Calculated properties

DFT (r2SCAN) gives Th2Zn17-type Sm<sub>2</sub>Fe<sub>15</sub>Al<sub>2</sub> (R-3m) (remark: not an altermagnet) a current spin polarization along the optimal direction of 0.00 %, a maximum altermagnetic splitting ΔE<sub>max</sub> of 0.00 eV and a mean altermagnetic band splitting of 0.000 eV.